Computed values

Task: estimate the PBEsol+DMFT result for a (100) slab of BaNiSi (No. 129) (d_slab = 6.0 Å).
Answer: electronic specific heat coefficient 7.215 mJ/(mol K²)

Q: What does PBEsol+DMFT give for Ti₆CoS₂ (No. 189)?
A: The electronic specific heat coefficient is 16.074 mJ/(mol K²).

Q: What does PBEsol+DMFT give for PtCuNi2 (P4/mmm)?
A: The electronic specific heat coefficient is 29.712 mJ/(mol K²).

Task: estimate the PBEsol+DMFT result for La₂FeIrPd₂Sb₄ (No. 99) (SL with (m, n) = (1, 1)).
Answer: electronic specific heat coefficient 17.64 mJ/(mol K²)

Q: What does PBEsol+DMFT give for TiPd₃Zn₄ (No. 123)?
A: The electronic specific heat coefficient is 11.584 mJ/(mol K²).

Q: What does PBEsol+DMFT give for MnSbTe (No. 14)?
A: The electronic specific heat coefficient is 27.789 mJ/(mol K²).

Task: estimate the PBEsol+DMFT result for RuAl₃ (No. 194).
Answer: electronic specific heat coefficient 2.444 mJ/(mol K²)

Q: What does PBEsol+DMFT give for a film, in (110) orientation, of VRu (approx. thickness 13 Å, Pt instead of the outermost Ru)?
A: The electronic specific heat coefficient is 6.976 mJ/(mol K²).